Ti5In3 (Cmmm) / r2SCAN meta-GGA (remark: metallic, and in good metals electrons carry most of the heat) / ratio of bulk modulus to shear modulus: 2.10 / P-wave velocity VP: 5.07 km s⁻¹ / vt: 2.74 km s⁻¹ / vm: 3.06 km s⁻¹ / ΘD: 341 K / theoretical minimum κL: 0.83 W/m·K
non-crystalline In-Ga-O (cation ratio In:Ga = 67:33) / r2SCAN+rVV10 (remark: a learned potential made the glass) / ion-clamped dielectric constant: 4.25 / zero-frequency dielectric constant: 15.5
V3Mo3Si2 (R32), +5.4% shear strain between [1-100] and [0001] / r2SCAN meta-GGA / mean nearest-neighbour distance: 2.432 angstrom / minimum first-shell coordination distance d_min of Si: 2.577 angstrom / distance from Si to its farthest first-shell neighbor: 2.773 angstrom
Tb2O2S (P-3m1) / r2SCAN meta-GGA / nearest-neighbour Tb–O distance: 2.28 angstrom / nearest-neighbour Tb–S distance: 2.89 angstrom